| crystal | space group | theory | Drude plasma energy ħΩ_p [eV] | Fermi-surface rms average of v_F [×10⁵ m/s] | product of resistivity and mean free path [×10⁻¹⁶ Ω m²] | min. plasma freq. [eV] | largest principal value of ω_p [eV] | best-axis ρλ [×10⁻¹⁶ Ω m²] |
|---|---|---|---|---|---|---|---|---|
| Hf2Co2Zn3 intermetallic | C2/m, monoclinic | r²SCAN | 3.64 | 3.93 | 15.1 | 2.48 | 4.48 | 10.2 |